Simulation summary

Crystal	Symmetry	Functional	Remark	Maximum zone-center phonon frequency (no LO-TO splitting) [1/cm]
TlTaSe3	Pnma	r2SCAN+rVV10	has imaginary modes; without LO-TO splitting	280